We ran HSE06 on ZnMo2O7 (P21) and found that its calculated minimum direct band gap is 4.85 eV and its calculated fundamental gap including spin–orbit effects is 4.83 eV.

We ran HSE06 on Ag1 Lu1 Mg1 Te3 (P63mc) and found that its calculated minimum direct band gap is 2.64 eV.

We ran HSE06 on Co1 Ir1 O6 Zn1 (P-31c) and found that its calculated minimum direct band gap is 0.45 eV.

We ran HSE06 on Ba1 Ge3 Se4 (Pm) and found that its calculated minimum direct band gap is 1.02 eV and its calculated fundamental gap including spin–orbit effects is 0.99 eV.

In the lab, Li2SiS3 (equilibrium orthorhombic, Cmc21) shows a density of 1.97 g/cm³ (calculated from lattice parameters). When Li2SiS3 (Imm2) is calculated with HSE06, the calculated minimum direct band gap is 2.60 eV, the D_calc is 1.99 g/cc and the formation energy with respect to competing phases is 33 meV per atom.

When Ba2 La1 Li1 Te4 (P2/m) is calculated with r2SCAN+rVV10, the calculated minimum direct band gap is 1.25 eV and the calculated fundamental gap including spin–orbit effects is 1.03 eV.

We ran HSE06 on As2 S1 Se1 Te1 (Cc) and found that its calculated minimum direct band gap is 1.18 eV and its calculated fundamental gap including spin–orbit effects is 1.05 eV.

We ran HSE06 on O3 Sn2 (R-3) and found that its calculated minimum direct band gap is 3.53 eV, its calculated fundamental gap including spin–orbit effects is 3.52 eV, its D_calc is 5.04 g/cc and its formation energy with respect to competing phases is 47 meV per atom.